* double perovskite Ba₂NiMoO₆ [Fm3̄m]: r2SCAN+U highest O NQR frequency 0.669 MHz
* Sr2CrReO6 [Fm-3m]: r2SCAN+U highest O NQR frequency 1.06 MHz
* cubic Rb₂CaCdCl₆ [Fm3̄m]: r2SCAN+rVV10 highest Cl NQR frequency 6.93 MHz
* double perovskite Cs2NaScCl6 [Fm-3m]: r2SCAN+rVV10 highest Cl NQR frequency 5.37 MHz
* cubic Rb₂InGaBr₆ [Fm3̄m]: r2SCAN+rVV10 highest Br NQR frequency 105 MHz